Computed values

Task: estimate the r2SCAN meta-GGA result for Nb4CrSi3 [I4/mcm].
Answer: ΔE_hull 0.0 meV atom⁻¹, cohesive energy Ec 6.04 eV atom⁻¹, Fermi-level density of states 0.40 per eV per atom, unenhanced Sommerfeld coefficient γ 7.60 mJ/(mol K²) and theoretical density 6.89 g/cm³